[r2SCAN meta-GGA] tetragonal CrFe2Pt [P4/mmm]: lightness in the CIE L*a*b* color space = 85, CIELAB a* = -1, CIELAB b* = 1, chroma C* = 1
[HSE06 hybrid DFT] B2SeS2 [I41md]: optical dielectric constant = 5.93, refr. index = 2.44, birefringence Δn = 0.088, below-bandgap Fresnel reflectance = 0.175, clamped-ion polarisability = 11.8 Å³ per formula unit
[DFT (PBEsol)] tetragonal NiAgIn4 [P4/mmm] (remark: without LO-TO splitting): ω_max(Γ) = 190 cm^-1
[r2SCAN meta-GGA] SrZr(BO3)2 [R-3]: principal component of the electric field gradient at the strontium site = -1.85 ×10²¹ V/m², electric field gradient asymmetry η at the strontium nucleus = 0.00, unsigned quadrupole coupling constant (QCC) of Sr = 13.6 MHz, position of the highest-frequency peak in the strontium NQR spectrum = 2.27 MHz, principal component of the electric field gradient at the zirconium site = -2.13 ×10²¹ V/m², electric field gradient asymmetry η at the zirconium nucleus = 0.00
[r2SCAN meta-GGA] orthorhombic Sc5HfIn2 [Pbam]: 3d-projected electron count per Sc site in the occupied bands = 1.8, scandium 3d band centre (filled states only, Fermi level at zero) = -1.20 eV, 5d-projected electron count per Hf site in the occupied bands = 3.0, hafnium 5d band centre (filled states only, Fermi level at zero) = -1.47 eV, 5s-projected electron count per In site in the occupied bands = 1.2, indium 5s band centre (filled states only, Fermi level at zero) = -6.06 eV
[r²SCAN+rVV10] tetradymite (Bi2Te2S), strained +1.12% in shear between [1-100] and [0001] (remark: doubtful: the cell may not be fully relaxed; without LO-TO splitting): ω_max(Γ) = 203 cm^-1
[r2SCAN meta-GGA] PbOsF6 [P-1]: net magnetic moment μ = 0.00 μB per atom
[r2SCAN meta-GGA] YMg8Ag4 [I4/mmm]: volume per atom = 20.6 Å³ per atom
[r2SCAN meta-GGA] ScCu5Zn2 [P4/mmm]: absorptive part of the interband relative permittivity at 0.5 eV = 58, absorptive part of the interband relative permittivity at 0.75 eV = 35, absorptive part of the interband relative permittivity at 1 eV = 30, absorptive part of the interband relative permittivity at 1.25 eV = 26, absorptive part of the interband relative permittivity at 1.5 eV = 16, absorptive part of the interband relative permittivity at 2 eV = 8.9
[r2SCAN meta-GGA] Y6Fe2In [Immm]: spontaneous magnetization = 0.099 T, spin polarization of the density of states at the Fermi level = -21 %
[r²SCAN+rVV10] tetragonal CaPbSe2 [P4/mmm]: shear modulus = 31 GPa, Young's modulus of elasticity = 79 GPa
[r2SCAN meta-GGA] tetragonal Sr2Au2In [P4/mbm]: lightness in the CIE L*a*b* color space = 77, CIELAB a* = 1, CIELAB b* = 0.00, chroma C* = 2
[r2SCAN meta-GGA] cubic Mo3Cr [Fm-3m]: lightness in the CIE L*a*b* color space = 82, CIELAB a* = -1, CIELAB b* = -1, chroma C* = 1
[r²SCAN+rVV10] triclinic In2(SO4)3·5H2O [P-1]: electron effective mass m* = 0.64 m_0
[r²SCAN+rVV10] orthorhombic C5H6O2 [P212121]: E_hull = 209 meV per atom, E_coh = 4.81 eV/atom, crystal density = 1.50 g/cm³
[r2SCAN meta-GGA] orthorhombic Ba2GeSi [Amm2]: principal component of the electric field gradient at the germanium site = -9.89 ×10²¹ V/m², electric field gradient asymmetry η at the germanium nucleus = 0.83, unsigned quadrupole coupling constant (QCC) of Ge = 46.9 MHz, position of the highest-frequency peak in the germanium NQR spectrum = 7.36 MHz, principal component of the electric field gradient at the silicon site = -4.06 ×10²¹ V/m², electric field gradient asymmetry η at the silicon nucleus = 0.89